Computed values

Compound; Space group; Method; Result
Al3P2As; Pmm2, no. 25; PET-OMAD-S (machine-learned potential); "volume of the unit cell (Z = 2) 254.7 Å³; volume per atom 21.23 Å³"
CsKNa2Se2; P21/m; MACE-MPA-0 (machine-learned potential); "unit-cell volume 387.9 Å³; number of formula units Z 2"
ScSbSe; P4/nmm, no. 129; r2SCAN; "unit-cell volume 146.2 Å³; number of formula units Z 2"
orthorhombic chrome carbide; -; r2SCAN; "conventional cell volume (Z = 4) 178.4 Å³; volume per atom 8.920 Å³"
Sc-Mg-Ag compound Sc3MgAg2; P4/mmm, no. 123; AM05; "volume of the conventional unit cell (Z = 1) 122.1 Å³; volume per atom 20.35 Å³"
Sn3SbTe2; Immm, no. 71; r²SCAN+rVV10; "volume of the conventional unit cell (Z = 2) 363.2 Å³; volume per atom 30.27 Å³"
Mg-Pd compound Mg5Pd; P-62m, no. 189; PET-MAD-S 1.6 (machine-learned potential); cell volume V (6 atoms) 117.5 Å³
Sc-Y compound ScY; R-3m, no. 166; PET-OMat-S (machine-learned potential); "volume of the conventional unit cell (hexagonal axes) 170.0 Å³; number of formula units Z 3; volume per atom 28.34 Å³"
Sr-Ni-Pt-Al compound Sr2NiPt3Al4; P-4m2, no. 115; r2SCAN; unit cell volume (10 atoms) 193.2 Å³
PtNi3GeSi3; Pm, no. 6; PBEsol; "cell volume 103.4 Å³; number of atoms in the cell 8"
BaHfSb2O8; P-3m1, no. 164; optPBE-vdW; volume of the unit cell (Z = 1) 220.3 Å³
K4NaAs2; R-3m; r²SCAN+rVV10; "cell volume V (hexagonal axes) 1354 Å³; number of formula units Z 6"